First-principles data

Compound	Symmetry	Case	Theory	Result
Zr2C (dizirconium carbide)	No. 164	(01-13) surface plane	r2SCAN	work function 3.30 eV
Y3MgC	No. 221	-	AM05	DOS within ~0.2 eV of EF 1.388 states/eV per atom